Computed values

r²SCAN+rVV10 predicts that BaIn2P2 (P21/m, monoclinic) has a vibrational entropy at 50 K of 27.5 J/(mol K), a vibrational entropy at 100 K of 71.5 J/(mol K), a vibrational entropy at 200 K of 138.5 J/(mol K), a vibrational entropy at 298 K of 184.0 J/(mol K), a vibrational entropy at 600 K of 268.5 J/(mol K) and a vibrational entropy at 1000 K of 331.5 J/(mol K).
r²SCAN+rVV10 predicts that BaAg2SiTe2Se2 (C2, monoclinic) has a vibrational entropy at 50 K of 84.0 J/(mol K), a vibrational entropy at 100 K of 173.6 J/(mol K), a vibrational entropy at 200 K of 289.6 J/(mol K), a vibrational entropy at 298 K of 364.0 J/(mol K), a vibrational entropy at 600 K of 500.0 J/(mol K) and a vibrational entropy at 1000 K of 600.8 J/(mol K).
r²SCAN+rVV10 predicts that BS2 (P21/c) has a vibrational entropy at 50 K of 8.7 J/(mol K), a vibrational entropy at 100 K of 22.8 J/(mol K), a vibrational entropy at 200 K of 47.1 J/(mol K), a vibrational entropy at 298 K of 66.3 J/(mol K), a vibrational entropy at 600 K of 108.9 J/(mol K) and a vibrational entropy at 1000 K of 144.6 J/(mol K).
r²SCAN+rVV10 gives AuAlSe2 (P42/m, tetragonal) a vibrational entropy at 50 K of 34.0 J/(mol K), a vibrational entropy at 100 K of 69.6 J/(mol K), a vibrational entropy at 200 K of 121.6 J/(mol K), a vibrational entropy at 298 K of 157.2 J/(mol K), a vibrational entropy at 600 K of 224.0 J/(mol K) and a vibrational entropy at 1000 K of 274.4 J/(mol K).
r²SCAN+U predicts that Mg7NiO8 (P4/mmm) has a vibrational entropy at 50 K of 3 J/(mol K), a vibrational entropy at 100 K of 24 J/(mol K), a vibrational entropy at 200 K of 122 J/(mol K), a vibrational entropy at 298 K of 224 J/(mol K), a vibrational entropy at 600 K of 461 J/(mol K) and a vibrational entropy at 1000 K of 656 J/(mol K).
r2SCAN meta-GGA predicts that Bi2ScInO6 (R3) has a vibrational entropy at 50 K of 26 J/(mol K), a vibrational entropy at 100 K of 74 J/(mol K), a vibrational entropy at 200 K of 168 J/(mol K), a vibrational entropy at 298 K of 244 J/(mol K), a vibrational entropy at 600 K of 401 J/(mol K) and a vibrational entropy at 1000 K of 524 J/(mol K).
r2SCAN meta-GGA predicts that MoSBr (F-43m, cubic) has a vibrational entropy at 50 K of 6.9 J/(mol K), a vibrational entropy at 100 K of 24.9 J/(mol K), a vibrational entropy at 200 K of 58.2 J/(mol K), a vibrational entropy at 298 K of 83.4 J/(mol K), a vibrational entropy at 600 K of 132.0 J/(mol K) and a vibrational entropy at 1000 K of 169.5 J/(mol K).
r2SCAN meta-GGA gives NaVO2F2 (P21) a vibrational entropy at 100 K of 36.6 J/(mol K), a vibrational entropy at 200 K of 90.0 J/(mol K), a vibrational entropy at 298 K of 133.2 J/(mol K), a vibrational entropy at 600 K of 223.8 J/(mol K) and a vibrational entropy at 1000 K of 296.4 J/(mol K).